Computed values

With r2SCAN, we obtain for the 99Ru Mössbauer spectrum of Ru6ZnP4 [P-6m2] a mean isomer shift against Ru metal of -0.45 mm/s.